Calculated properties

According to HSE, ordered Rb₀.₅Li₀.₅HCl₂ in No. 23 has a unit-cell volume (16 atoms) of 383.6 Å³.